We ran DFT (r2SCAN) on Ca2PbF8 [C2/m, monoclinic] and found that its cell volume V is 315.5 Å³ and its number of formula units Z is 2.